Calculated properties

| Formula | Space group | Functional | Result |
|---|---|---|---|
| InScN2 | C2/m | DFT-PBE | conventional cell volume 295.7 Å³; number of formula units Z 6 |
| AuCs3Se | P6_3/mmc | DFT-PBEsol | conventional cell volume (10 atoms) 524.5 Å³ |
| Al2CdGeSbAs3 | Cm | DFT-PBEsol | conventional cell volume 403.8 Å³; number of formula units Z 2; volume per atom 25.24 Å³ |
| SrHfF6 | R-3 | GAM | conventional cell volume (hexagonal axes, Z = 3) 523.8 Å³ |
| Ag2SrGeS3Se | P2_1 | DFT (r2SCAN) | conventional cell volume (16 atoms) 375.1 Å³ |
| CSi5 | Cmc2_1 | SevenNet-l3i5 (machine-learned potential) | conventional cell volume 432.1 Å³; number of atoms in the cell 24 |
| ZrSnSSe3 | Cm | SevenNet-0+D3(BJ) (machine-learned potential) | conventional cell volume 578.4 Å³; number of formula units Z 4 |
| TcFeLaSrO6 | P2_1 | DFT (r2SCAN) | conventional cell volume 246.4 Å³; number of formula units Z 2 |
| VRuN | I-4m2 | MACE-MPA-0 (machine-learned potential) | conventional cell volume 129.9 Å³; number of formula units Z 4 |
| 1T''-niobium(IV) telluride | - | r2SCAN+D3(BJ) | conventional cell volume 473.5 Å³; number of formula units Z 6; volume per atom 26.31 Å³ |
| Ge3Sb4 | P31c | DFT (r2SCAN) | conventional cell volume 883.4 Å³; number of formula units Z 4 |
| Au9Mg2 | C2/m | EAM (force field) | conventional cell volume (22 atoms) 384.5 Å³; volume per atom 17.48 Å³ |
| AcBO3 | Pm-3m | DFT (r2SCAN) | conventional cell volume (Z = 1) 50.95 Å³; volume per atom 10.19 Å³ |
| ThGe2 (thorium digermanide) | Cmcm | DFT (r2SCAN) | conventional cell volume 283.0 Å³; number of atoms in the cell 12 |
| PdCa2Ge2 | C2/m | DFT (r2SCAN) | conventional cell volume 436.0 Å³; number of formula units Z 4 |
| C5H7N2O3PZn | P2_1/c | r2SCAN+rVV10 | conventional cell volume 733.4 Å³; number of formula units Z 4 |